First-principles data

crystal & space group & functional & remark & net magnetic moment [μB per formula unit] \\
\hline
rhombohedral tungsten molybdenum nitride (W2MoN6) & R32, no. 155 & r²SCAN & - & 0.00 \\
Chevrel-phase TlMo6S8 & - & r²SCAN & - & 0.00 \\
orthorhombic MnFeCo2Ni4 intermetallic & Pmm2, no. 25 & RPBE & another spin order may be lower & 11.84 \\
monoclinic lithium zinc gallium oxide (LiZn2GaO4) & Pc, no. 7 & r²SCAN & - & 0.00 \\
tetragonal V8Rh intermetallic & I4/mmm, no. 139 & r²SCAN & the magnetic order is undecided & 0.41 \\
TcN4Cl2 & C2/m & r2SCAN+rVV10 & - & 0.00 \\
cubic RbBaBiInO6 & F-43m, no. 216 & r²SCAN & - & 1.0 \\
Ni5CoPd3Pt & Pmm2 & HSE & doubtful: the cell isn't fully relaxed; another spin order may be lower & 8.59 \\
B2 YCu & - & r2SCAN+rVV10 & - & 0.00 \\
tetragonal silver indium selenide (AgIn5Se8) & P-42m, no. 111 & r2SCAN+rVV10 & - & 0.00 \\
Mo4Cr & I4/m & r²SCAN & - & 0.00 \\
normal spinel CuGa2O4 & - & HLE17 & another spin order may be lower & 1.00 \\